TiW7 (P4/mmm), (001) surface; r²SCAN; specific surface energy: 4.02 J/m²
C₂CsFeO₆ (R3̄, No. 148); r²SCAN+U; electron effective mass: 7.40 m₀
Ag₅F₁₂Sc₂ (C2/m, No. 12); r²SCAN (remark: elastically unstable); elastic tensor component C46: -7.9 GPa
C₅Ti₈ (R3̄m, No. 166); r²SCAN; Tc (μ* = 0.10): 0.00 K; Tc (μ* = 0.16): 0.00 K
Ba₂CsF₁₁Mn₂ (I4/mmm, No. 139); HSE; computed band gap: 3.70 eV
YbRu2Si2 (I4/mmm); r²SCAN; absorptive part of the interband relative permittivity at 3 eV: 9.8; absorptive part of the interband relative permittivity at 5 eV: 7.8
AlAuTe₄Zn₂ (I4̄2m, No. 121); HISS; Debye temperature derived from elastic moduli: 218.7 K
Li₅O₅Ta (C2/m, No. 12), cobalt atom occupying a lithium lattice site (CoLi), Wyckoff 4i, x = 0.29, y = 0, z = 0.15, growth conditions giving the defect its lowest formation energy; r²SCAN with HSE06 band edges; defect formation energy ΔHD,q (q = -2, EF = EV): 11.44 eV
stannite copper cadmium germanium selenide (I4̄2m, No. 121); r²SCAN; direction-averaged coefficient of linear thermal expansion (CLTE) at room temperature: 9.6 10⁻⁶/K; mean coefficient of linear thermal expansion from 300 to 1000 K: 10.1 10⁻⁶/K; full-QHA average linear expansion coefficient α at room temperature: 10.1 10⁻⁶/K; mean Gruneisen coefficient γ(300 K): 1.06; thermal pressure coefficient at room temperature: 1.8 MPa/K; relative volume increase due to zero-point motion: 0.44 % of volume
Rb2NaErF6 (Fm-3m); r²SCAN (remark: 4f levels left out); band-gap shift per unit pressure: 124 meV/GPa; computed change in band gap per unit volumetric strain: -5.21 eV; computed volume deformation potential of the minimum direct band gap: -5.21 eV; K: 42.2 GPa
AgHgIS (Pmma, No. 51), +0.8% (001) biaxial strain; GGA-PBEsol (remark: doubtful: it relaxed to a cell whose proportions differ from the given one's by over 8%); reciprocal of the direction-averaged inverse hole effective mass: 1.135 m₀; E_strained − E_unstrained: 0.327 meV per atom; mean biaxial stress (tension positive): 0.297 GPa
(0001)-oriented O1-nickel dioxide surface; r²SCAN (remark: on (0001), next to O); r2SCAN H₂(g) dissociative chemisorption barrier: 1.53 eV; final-state energy for H₂ dissociation onto adjacent sites (r2SCAN): -0.78 eV; ETS(H₂ dissociation, r²SCAN): 1.53 eV
Y3Mg3CuZn2 (P-62m); r²SCAN; Tc (μ* = 0.10): 1.1 K; Tc (μ* = 0.16): 0.26 K
AlPt₆Y₂ (C2/m, No. 12), (001) biaxial strain, ε∥ = +1.5%, ε⊥ = 0; GGA-PBEsol; mean density of states in a window of roughly ±0.2 eV centred on EF: 0.440 states/eV per atom; E_strained − E_unstrained: 9.988 meV per atom; mean biaxial stress (tension positive): 5.869 GPa
Fe₂La₄OsRhSi₈ (Cm, No. 8), +1.5% (001) biaxial strain; r²SCAN; V/N: 18.9 Å3/atom
AuNi₂Rh (P4/mmm, No. 123); r²SCAN with spin–orbit coupling; magnetic anisotropy energy density: 0.53 MJ/m³; MAE: 0.058 meV per magnetic atom; μ₀H_a: 2.4 T; magnetic hardness parameter κ: 1.46; theoretical maximum energy product: 62 kJ/m³; magnetic polarization J (spin only): 0.56 T